{"compound": "BaGa2GeS6", "space_group": "P1", "method": "r2SCAN", "remark": "signs depend on the cell's orientation", "Pockels coefficient r62 [pm/V]": -1.98, "Pockels coefficient r61 [pm/V]": 1.94, "Pockels coefficient r32 [pm/V]": -1.90, "Pockels coefficient r51 [pm/V]": -1.07, "Pockels coefficient r23 [pm/V]": 1.05, "Pockels coefficient r42 [pm/V]": 1.01}
{"compound": "Ag2CdSiTeSe3", "space_group": "Cm", "method": "r2SCAN and r2SCAN+rVV10", "remark": "signs depend on the cell's orientation", "Pockels coefficient r31 [pm/V]": -1.35, "Pockels coefficient r33 [pm/V]": -0.74, "Pockels coefficient r62 [pm/V]": -0.63, "Pockels coefficient r21 [pm/V]": -0.21}
{"compound": "CrN4Zn3", "space_group": "Pmn21", "method": "r2SCAN", "remark": "signs depend on the cell's orientation", "Pockels coefficient r23 [pm/V]": -2.06, "Pockels coefficient r42 [pm/V]": -1.49, "Pockels coefficient r13 [pm/V]": -1.49, "Pockels coefficient r51 [pm/V]": -1.41, "Pockels coefficient r33 [pm/V]": 1.04}
{"compound": "Hf3ZrO8", "space_group": "P1", "method": "r2SCAN", "remark": "signs depend on the cell's orientation", "Pockels coefficient r62 [pm/V]": 0.12, "Pockels coefficient r31 [pm/V]": -0.10, "Pockels coefficient r52 [pm/V]": -0.08, "Pockels coefficient r23 [pm/V]": -0.03, "Pockels coefficient r42 [pm/V]": -0.02, "Pockels coefficient r53 [pm/V]": 0.01}